{"compound": "MgCrP2O7", "space_group": "C2", "method": "r2SCAN+U and HSE06", "longitudinal e_max [C/m2]": 0.82, "piezoelectric coefficient d33 maximized over crystal orientation [pC/N]": 6.9, "largest shear piezoelectric modulus d [pC/N]": 18.7, "abs(dh) [pC/N]": 0.6, "largest longitudinal open-circuit electric field per unit uniaxial stress [mV m/N]": 47.5, "largest squared electromechanical coupling coefficient for thickness vibration [%]": 2.8}
{"compound": "NaScP2S6", "space_group": "Fdd2", "method": "r2SCAN", "longitudinal e_max [C/m2]": 0.06, "abs(dh) [pC/N]": 2.9, "largest squared electromechanical coupling coefficient for thickness vibration [%]": 0.2, "k²_max (thickness-shear mode) [%]": 0.6, "maximum e31,f [C/m2]": 0.07, "maximum piezoelectric energy-harvesting figure of merit (FOM) [GPa]": 0.08}